When a N-for-S substitution in SnBeAg2S4 [I-4] is calculated with r²SCAN with HSE06 band edges, the acceptor level (-/0) above Ev is 0.76 eV and the acceptor level (-/0) below Ec is 1.32 eV. When a missing O atom in Hf3CeO8 [P-1] (on the 2i (0.07, 0.98, 0.62) site) is calculated with r²SCAN with HSE06 band edges (remark: further charges may be stable), the double donor level (+/2+) above Ev is 2.71 eV and the double donor level (+/2+) below Ec is 1.21 eV. We ran r²SCAN+rVV10 with HSE06 band edges on a Se-on-Sb antisite defect in orthorhombic diantimony triselenide [Pnma] (multiplicity 4, Wyckoff letter c, fractional position 0.03, 0.25, 0.17) (remark: further charges may be stable) and found that its transition level (-/+) above Ev is 0.49 eV and its transition level (-/+) below Ec is 0.92 eV. When Ga on Al's site next to a vacancy of Al in wurtzite AlN [P63mc] is calculated with hybrid DFT (HSE06) (remark: Ga_Al–v_Al can rearrange into a lower defect), the donor level (0/+) above Ev is 1.02 eV, the donor level (0/+) below Ec is 4.58 eV, the acceptor level (-/0) above Ev is 2.00 eV, the acceptor level (-/0) below Ec is 3.60 eV, the double acceptor level (2-/-) above Ev is 2.42 eV and the double acceptor level (2-/-) below Ec is 3.18 eV. We ran DD-RSH-CAM on a Si-for-Al substitution in Al2Cu2SeS3 [C2] (remark: further charges may be stable) and found that its transition level (-/+) above Ev is 2.76 eV and its transition level (-/+) below Ec is 0.85 eV. When a Li-for-Sr substitution in strontium dinitrate [Pa-3] is calculated with DD-RSH-CAM (remark: further charges may be stable), the acceptor level (-/0) above Ev is 3.13 eV and the acceptor level (-/0) below Ec is 6.13 eV. When a Mn-for-Mg substitution in WMg3O6 [R-3] is calculated with hybrid DFT (HSE06), the double donor level (+/2+) above Ev is 1.60 eV, the double donor level (+/2+) below Ec is 3.21 eV, the donor level (0/+) above Ev is 2.36 eV and the donor level (0/+) below Ec is 2.44 eV. We ran r²SCAN+rVV10 with HSE06 band edges on a F-for-S substitution in InAsS4 [I-4] and found that its donor level (0/+) above Ev is 1.34 eV, its donor level (0/+) below Ec is 1.59 eV, its acceptor level (-/0) above Ev is 1.48 eV and its acceptor level (-/0) below Ec is 1.46 eV. We ran r²SCAN with HSE06 band edges on a Cr-for-Mg substitution in MgBaAsF [P4/nmm] and found that its double donor level (+/2+) above Ev is 0.30 eV, its double donor level (+/2+) below Ec is 1.90 eV, its donor level (0/+) above Ev is 0.80 eV, its donor level (0/+) below Ec is 1.40 eV, its acceptor level (-/0) above Ev is 1.31 eV and its acceptor level (-/0) below Ec is 0.89 eV. We ran r²SCAN with HSE06 band edges on a C-for-O substitution in benitoite-type MgKP3O9 (Wyckoff position 12l (0.07, 0.41, 0.12)) and found that its triple donor level (2+/3+) above Ev is 0.85 eV, its triple donor level (2+/3+) below Ec is 6.16 eV, its double donor level (+/2+) below Ec is 5.79 eV, its donor level (0/+) above Ev is 2.50 eV and its donor level (0/+) below Ec is 4.52 eV. When a Ge-on-Al antisite defect in AlTlGeS3 [P21/m] is calculated with r²SCAN with HSE06 band edges (remark: further charges may be stable), the transition level (-/+) above Ev is 0.20 eV and the transition level (-/+) below Ec is 0.91 eV. We ran PBE0 on a complex of a missing O atom and a C-for-Si substitution in α-quartz silicon(IV) oxide (remark: C_Si–v_O(0) may not be converged; C_Si–v_O(0) has rearranged away from the named sites) and found that its acceptor level (-/0) above Ev is 7.06 eV. When a missing O atom in MoTeO6 [R-3] is calculated with hybrid DFT (HSE06) (remark: further charges may be stable), the transition level (0/2+) above Ev is 1.71 eV and the transition level (0/2+) below Ec is 1.16 eV. We ran r²SCAN with HSE06 band edges on a Se-for-P substitution in Sn2Ag3Si3P6 [I-43m] and found that its transition level (-/+) above Ev is 0.39 eV and its transition level (-/+) below Ec is 0.12 eV. We ran r²SCAN with HSE06 band edges on B vacancy in Ra2B5O9I [Pnn2] (site 4c at 0.26 0.99 0.13) (remark: further charges may be stable) and found that its transition level (3-/-) above Ev is 3.01 eV and its transition level (3-/-) below Ec is 2.34 eV. When a F-for-Te substitution in Y4GeTe4 [C2/m] (on the 4i (0.4, 0, 0.6) site) is calculated with r²SCAN+rVV10 with HSE06 band edges, the donor level (0/+) above Ev is 0.17 eV and the donor level (0/+) below Ec is 0.01 eV.